Computed values

Calculations on P4/nmm LaOCl(001) on Fm-3m Al(100) with r²SCAN+rVV10 (remark: this method missed its lab check) yield an out-of-plane static dielectric constant of the film material (bulk value) of 10.5 and an optical permittivity ε_opt of the film material (bulk crystal, along the film normal) of 3.95.
With r²SCAN+rVV10, we obtain for a film of orthorhombic SrZrO3(001) (distorted by relaxation) on Nb(110) (remark: this method missed its lab check) an out-of-plane static dielectric constant of the film material (bulk value) of 31.2 and an optical permittivity ε_opt of the film material (bulk crystal, along the film normal) of 4.29.